Within DFT-r2SCAN, SrCaO2 (P4/mmm) is found to have a ΔE (vs. R-3m phase) of 25.19 meV atom⁻¹.